monoclinic Ga2CdAg3Te6 [No. 6] by r2SCAN => unit cell volume (Z = 1) 378.6 Å³, volume per atom 31.55 Å³
trigonal Hf2LiCl6 [No. 162] by OFR2 => unit cell volume (9 atoms) 186.2 Å³, volume per atom 20.69 Å³
monoclinic VCrO5 [No. 8] by r2SCAN => unit cell volume 181.2 Å³, number of atoms in the cell 14
triclinic Ag3Ni4Ru [No. 1] by r2SCAN (remark: doubtful) => unit cell volume (8 atoms) 108.6 Å³
hexagonal V2CSb [No. 194] by r²SCAN+D3(BJ)-ATM => unit cell volume (8 atoms) 107.0 Å³
Cs2InBiF6 [Fm-3m] by PET-OMAD-S (machine-learned potential) => unit cell volume (Z = 4) 901.6 Å³
ScAgOSe [P4/nmm] by r2SCAN => unit cell volume (8 atoms) 133.5 Å³
fcc palladium by PBE => unit cell volume 61.32 Å³, number of atoms in the cell 4